At the DFT (r2SCAN) level, monoclinic K2CmF7 (C2/c) shows an energy above the convex hull of 53 meV per atom, an atomization energy per atom of 4.15 eV per atom, a mass density of 5.14 g/cm³, a net magnetic moment of 5 μB per formula unit and a formation energy with SOC of -3.038 eV per atom. At the DFT (r2SCAN) level, Zn2Ti3O8 (P4332) shows an energy above the convex hull of 0.0 meV per atom, an atomization energy per atom of 5.88 eV per atom and a mass density of 4.55 g/cm³. Measurements on Zn2Ti3O8 (P4332) find a density of 4.52 g/cm³ (ordered spinel, X-ray density).